Simulation summary

hexagonal CaAgSn (P-6m2, hexagonal) was studied in r2SCAN meta-GGA, where its average QTAIM atomic volume of Ca equals 14.6 Å^3, its average QTAIM atomic volume of Ag equals 26.7 Å^3 and its average QTAIM atomic volume of Sn equals 32.4 Å^3.

rhombohedral Th3AmO8 (R-3m, rhombohedral) was studied in r2SCAN meta-GGA, where its average QTAIM atomic volume of Th equals 17.1 Å^3, its average QTAIM atomic volume of Am equals 15.3 Å^3 and its average QTAIM atomic volume of O equals 13.1 Å^3.